Calculated properties

compound	symmetry	method	hole mass (along b) [m_e]	hole mass (at 16° from [101]) [m_e]	hole mass (at 18° from [10−1]) [m_e]
Pb2MgSnCl8	P2/m	r2SCAN+rVV10	0.67	1.7	4.3